First-principles data

Q: What does HSE06 give for a H interstitial defect (H_{i}) in maricite-type AgMgVO4?
A: The ε(+/0) − Ev is 2.37 eV and the Ec − ε(+/0) is 1.45 eV.

Task: estimate the r2SCAN with HSE06 band edges result for interstitial S (S_{i}) in CaAl4S7 [Pmn21, orthorhombic] (remark: further charges may be stable).
Answer: ε(2+/0) − Ev 1.31 eV, Ec − ε(2+/0) 3.21 eV, ε(0/2-) − Ev 2.68 eV and Ec − ε(0/2-) 1.84 eV

Task: estimate the HSE06 result for interstitial Ag (Ag_{i}) in AgBS2 [R3c, rhombohedral] (remark: further charges may be stable).
Answer: ε(+/-) − Ev 2.14 eV and Ec − ε(+/-) 0.89 eV

Task: estimate the HSE06 result for Ta vacancy in wolframite-type ScTaO4 [P2/c].
Answer: ε(0/-) − Ev 2.23 eV, Ec − ε(0/-) 3.59 eV, ε(-/2-) − Ev 2.46 eV, Ec − ε(-/2-) 3.36 eV, ε(2-/5-) − Ev 2.72 eV and Ec − ε(2-/5-) 3.10 eV